Rh2Mg3La2 in C2/m, monoclinic by DFT-r2SCAN → volume-specific absorption cross-section σ_abs/V of a small sphere in H₂O (400–700 nm) 17 μm²/μm³, volume-specific absorption cross-section σ_abs/V of a small sphere in H₂O (700–1350 nm) 5.8 μm²/μm³
PtZr3 in Pm-3n, cubic by DFT-r2SCAN (remark: doubtful: the average over energy may be far from the value at the Fermi level itself, and can even change the other way) → average DOS within approximately ±0.2 eV of the Fermi level 1.092 states/eV per atom
MnHg2NaCl8 in P-1, triclinic by DFT-HSE06 → largest unsigned sphere-projected magnetic moment among manganese sites 3.73 μ_B
Ag3PS4 in Pmn21, orthorhombic, substitutional F impurity at the S site, site 4b at 0.22 0.66 0.57, in the growth that favours it most by r²SCAN with HSE06 band edges → defect formation enthalpy with the Fermi energy at midgap 1.00 eV
Na2NHSO3 in Pccn by DFT-r2SCAN → m*_DOS (electrons) 0.76 mₑ, Nc at room temperature 1.7e+19 cm^-3, energy separation to the next conduction band 0.10 eV, hole effective mass 13 mₑ, hole DOS effective mass 8.7 mₑ, Nv at room temperature 6.5e+20 cm^-3
CuPt2Mg3La3 in P-62m, hexagonal by DFT-r2SCAN → plasma frequency 3.45 eV, Fermi velocity vF (rms) 4.03 ×10⁵ m/s, interconnect figure of merit ρλ 17.8 ×10⁻¹⁶ Ω m², ωp,min 2.91 eV, plasma frequency along the direction where it is highest 4.34 eV, best-axis ρλ 11.6 ×10⁻¹⁶ Ω m²
ε-GaTe in P-6m2, hexagonal by r²SCAN+rVV10 and r²SCAN (remark: signs depend on the cell's orientation) → e22 coefficient 0.11 C/m²
Co2CaP2 in P4/nmm, tetragonal by DFT-r2SCAN → calculated bandgap 0.00 eV
K4NaCd3F12 in Im-3m by DFT-r2SCAN → Cd magnetic moment 0.09 μ_B
cubic AlAs, substitutional Be impurity at the Al site complexed with an Al vacancy by DFT-HSE06 (remark: Be_Al–v_Al can rearrange into a lower defect) → M_tot (q = -3) 1 μ_B, M_tot (q = -4) 0 μ_B
VPdPt in Pmmm, 1 + 1 superlattice by HSEsol+SOC → average DOS within approximately ±0.4 eV of the Fermi level 0.530 states/eV per atom
Sc2CeNa2Se6 in C2/m, monoclinic by r²SCAN+rVV10 shifted to the HSE06 gap → long-wavelength refractive index 2.53, high-frequency dielectric constant 6.43, index of refraction n for 589 nm light 2.91, Δn (long-wavelength limit) 0.311, birefringence at 589 nm 0.573, direct absorption onset at α = 1 μm⁻¹ 2.29 eV
C4H8Br2O2Zn in P21/c, monoclinic by r²SCAN+rVV10 → E above hull 164 meV atom⁻¹, cohesion energy 3.99 eV atom⁻¹, crystal density 2.59 g/cm³
Pd2Sc2Ge in C2/c, monoclinic by DFT-r2SCAN → calculated bandgap 0.00 eV
UInBr5 in C2/c, monoclinic by r²SCAN+U → E above hull 102 meV atom⁻¹, crystal density 4.50 g/cm³
Zr2MoGa2 in P4/mbm by DFT-r2SCAN → 450 nm reflectance 51 %, 550 nm reflectance 49 %, 633 nm reflectance 46 %, 650 nm reflectance 46 %
La2Cu5Si3 in Ibam by DFT-r2SCAN → CIELAB lightness L* 71, CIELAB a* 5, yellowness (b*) 0.00, C* 5
RhCaSi(100) surface in P4/nmm, tetragonal, 14.3 Å film by MACE-MPA-0 (machine-learned potential) → surface energy σ 1.03 J/m²
Gd2O3 in Ia-3 by vdW-DF-cx → μ_spin(Gd) 6.79 μ_B
C22H14N2 in P21/c, monoclinic, at 1.5 GPa by HISS → calculated direct band gap 2.908 eV
AcLaN2 in Cm, monoclinic, no spin by r²SCAN+rVV10 → formation energy -1.47 eV atom⁻¹
CoGd7I12 in P1, triclinic by r²SCAN+rVV10 → average self-force constant of Gd 101 N/m, average self-force constant of Co 160 N/m, average self-force constant of I 53 N/m
Ga2TaSbO8 in Cmmm, electrons by r²SCAN + spin-orbit coupling → (S²σ/τ)_max at room temperature 8.1 ×10¹⁰ W/(m K² s), (S²σ/τ)_max at T = 600 K 25 ×10¹⁰ W/(m K² s), (S²σ/τ)_max at T = 900 K 42 ×10¹⁰ W/(m K² s)
Zn4P6N12S in I-43m, cubic by DFT-r2SCAN → static relative permittivity 8.1